Computed values

| Compound | Symmetry | Theory | Result |
|---|---|---|---|
| Ni7GaAs2 | I4/mmm | DFT (r2SCAN) | unit-cell volume (Z = 2) 246.4 Å³ |
| tetragonal GaAl3Sb4 | P-4m2, no. 115 | SCAN | cell volume 233.7 Å³; number of formula units Z 1 |
| triclinic PdAu4Sn | P-1, no. 2 | DFT-PBEsol | conventional cell volume 104.0 Å³; number of atoms in the cell 6 |
| tetragonal RuGeSi | P4/nmm, no. 129 | DFT-PBEsol | unit cell volume (Z = 2) 90.01 Å³; volume per atom 15.00 Å³ |
| rhombohedral Si5C2Ge3 | R3m, no. 160 | r2SCAN+SOC | unit-cell volume (hexagonal axes) 497.1 Å³; number of formula units Z 3 |
| monoclinic ZrAg4 | C2/m, no. 12 | r2SCAN+D3(BJ) | conventional cell volume 177.5 Å³; number of atoms in the cell 10; volume per atom 17.75 Å³ |
| Ge7C | P-43m | GFN1-xTB (tight binding) | cell volume (8 atoms) 170.1 Å³; volume per atom 21.26 Å³ |
| tetragonal LaPtGa2Al4 | P4/mmm, no. 123 | DFT (r2SCAN) | conventional cell volume 151.1 Å³; number of atoms in the cell 8 |
| triclinic C10H8MnN6O4S2 | P-1, no. 2 | r2SCAN+rVV10 | cell volume 347.2 Å³; number of atoms in the cell 31; volume per atom 11.20 Å³ |
| tetragonal Ge2ZrSnO6 | I4mm, no. 107 | SevenNet-0 (machine-learned potential) | volume of the conventional unit cell (20 atoms) 278.9 Å³ |
| rhombohedral InGa4Sb5 | R3m, no. 160 | DFT-PBE | conventional cell volume (hexagonal axes) 938.9 Å³; number of formula units Z 3 |
| orthorhombic LaMg5Ga2 | Immm, no. 71 | r2SCAN+rVV10 | cell volume 365.8 Å³; number of formula units Z 2 |
| orthorhombic ZnInGa6 | Pmm2, no. 25 | DFT (r2SCAN) | cell volume V (8 atoms) 166.1 Å³ |
| cubic InN | - | hybrid DFT (HSE06) | cell volume V (8 atoms) 123.8 Å³ |
| RuPd | P4/mmm | PET-OMAD-S (machine-learned potential) | volume of the unit cell (2 atoms) 27.79 Å³; volume per atom 13.90 Å³ |
| Li4NiFe3(PO4)4 | Pm | r2SCAN+U | volume of the conventional unit cell (28 atoms) 286.7 Å³ |